[MACE-MPA-0 (machine-learned potential)] orthorhombic RuCo₅ (space group Cmmm, no. 65): unit-cell volume = 137.8 Å³, number of atoms in the cell = 12
[PBEsol] tetragonal BaIn₂Pb₂ (space group I4/mmm, no. 139): unit-cell volume = 328.1 Å³, number of formula units Z = 2
[r²SCAN+D3(BJ)] rhombohedral SnI₃ (space group R-3, no. 148): unit-cell volume (hexagonal axes) = 1157 Å³, number of formula units Z = 6, volume per atom = 48.19 Å³
[SevenNet-l3i5 (machine-learned potential)] triclinic Mg₄ZnSTe₃Se (space group P1, no. 1): unit-cell volume = 295.8 Å³, number of formula units Z = 1, volume per atom = 29.58 Å³
[HSE06] orthorhombic AgInTeS (space group I2₁2₁2₁, no. 24): unit-cell volume (16 atoms) = 466.9 Å³
[PET-OMat-S+D3(BJ) (machine-learned potential)] monoclinic HfSSe (space group C2/m, no. 12): unit-cell volume (12 atoms) = 277.2 Å³, volume per atom = 23.10 Å³
[HSE06] tetragonal NbMo₂W (space group P4/mmm, no. 123): unit-cell volume (Z = 1) = 63.99 Å³
[r2SCAN] orthorhombic silicon(IV) oxide (SiO₂) (space group Ama2, no. 40): unit-cell volume = 365.6 Å³, number of formula units Z = 8, volume per atom = 15.23 Å³